DFT results

Q: What does BEEF-vdW give for perovskite KCoF3 (remark: the highest polar mode's)?
A: The ω_TO(Γ) is 355 cm⁻¹.

Task: estimate the r2SCAN result for LiF.
Answer: ω_TO(Γ) 319 cm⁻¹
As measured, it has a zone-centre TO phonon of 308 cm⁻¹ (table mostly at 300 K).